First-principles data

CsPuSn2Br8 (P-1, triclinic)
functional: HSE
calculated minimum direct band gap: 3.02 eV